First-principles data

formula  symmetry  system  method  remark  highest Γ-point phonon frequency [1/cm]
rhombohedral CGa₄Cl₆O  R3m  -  rVV10  without LO-TO splitting  2115
hexagonal FeCoAs  P-62m  -  SevenNet-0 (machine-learned potential)  without LO-TO splitting  250
triclinic As₂OSeS  P1  (010) biaxial strain, ε = -0.8%  HSE06+D3(BJ)  without LO-TO splitting  758
TlUF6  R-3  -  HISS  doubtful; without LO-TO splitting  626